Simulation summary

When amorphous tantalum-nitrogen (71 at.% Ta and 29 at.% N) is calculated with r²SCAN (remark: a learned potential made the glass; some cells are partly ordered), the vibrational entropy at 300 K is 3.60 k_B per atom and the zero-point energy is 45.5 meV/atom.
When amorphous iron-cobalt-boron (36 at.% Fe, 34 at.% Co and 30 at.% B) is calculated with r²SCAN (remark: a learned potential made the glass), the vibrational entropy at 300 K is 2.68 k_B per atom and the zero-point energy is 56.2 meV/atom.
When amorphous Al30.2Hf7.8Si5.2O28.4N28.4 is calculated with r2SCAN+rVV10 (remark: a learned potential made the glass), the vibrational entropy at 300 K is 1.66 k_B per atom and the zero-point energy is 89.9 meV/atom.
We ran r²SCAN on amorphous Ti70Zr22Cu8 (remark: a learned potential made the glass) and found that its vibrational entropy at 300 K is 4.03 k_B per atom and its zero-point energy is 31.6 meV/atom.
When amorphous iron-cobalt-zirconium (62 at.% Fe, 28 at.% Co and 10 at.% Zr) is calculated with r²SCAN (remark: a learned potential made the glass; some cells are partly ordered), the vibrational entropy at 300 K is 3.64 k_B per atom and the zero-point energy is 35.4 meV/atom.
We ran r2SCAN+rVV10 on amorphous Hf29.3Ti4O66.7 (remark: a learned potential made the glass) and found that its vibrational entropy at 300 K is 2.39 k_B per atom and its zero-point energy is 68.6 meV/atom.
When amorphous Al31.6Si11.1O32.7N24.6 is calculated with r2SCAN+rVV10 (remark: a learned potential made the glass), the vibrational entropy at 300 K is 1.47 k_B per atom and the zero-point energy is 97.3 meV/atom.
We ran r2SCAN+rVV10 on amorphous germanium-arsenic-antimony-tellurium (11 at.% Ge, 6 at.% As, 12 at.% Sb and 71 at.% Te) (remark: a learned potential made the glass) and found that its vibrational entropy at 300 K is 5.93 k_B per atom and its zero-point energy is 18.2 meV/atom.
When amorphous Sb30Ge17Te34Se19 is calculated with r2SCAN+rVV10 (remark: a learned potential made the glass), the vibrational entropy at 300 K is 5.65 k_B per atom and the zero-point energy is 19.9 meV/atom.
When amorphous La10.6Ge9.2Ti9.2Ta5.1O65.8 is calculated with r2SCAN+rVV10 (remark: a learned potential made the glass), the vibrational entropy at 300 K is 2.45 k_B per atom and the zero-point energy is 69.3 meV/atom.
When amorphous Si29.4K7.8O62.8 is calculated with r2SCAN+rVV10 (remark: a learned potential made the glass), the vibrational entropy at 300 K is 2.01 k_B per atom and the zero-point energy is 96.4 meV/atom.
We ran r2SCAN+rVV10 on amorphous germanium-antimony-tellurium-selenium (32 at.% Ge, 16 at.% Sb, 21 at.% Te and 31 at.% Se) (remark: a learned potential made the glass) and found that its vibrational entropy at 300 K is 5.28 k_B per atom and its zero-point energy is 22.8 meV/atom.
We ran r2SCAN+rVV10 on amorphous Hf60Zr40 oxide (remark: a learned potential made the glass) and found that its vibrational entropy at 300 K is 2.36 k_B per atom and its zero-point energy is 67.9 meV/atom.
We ran r2SCAN+rVV10 on amorphous La20.9Al16.2Zr2.4O60.5 (remark: a learned potential made the glass) and found that its vibrational entropy at 300 K is 2.53 k_B per atom and its zero-point energy is 67.1 meV/atom.
When amorphous C:H (6 at.% H, density 3.468 g/cm³) is calculated with r2SCAN+rVV10 (remark: a learned potential made the glass; the glass is under strong stress), the vibrational entropy at 300 K is 0.324 k_B per atom and the zero-point energy is 194 meV/atom.
We ran r2SCAN+rVV10 on amorphous Al49Si33B18 oxynitride with 39% N (remark: a learned potential made the glass) and found that its vibrational entropy at 300 K is 1.44 k_B per atom and its zero-point energy is 105 meV/atom.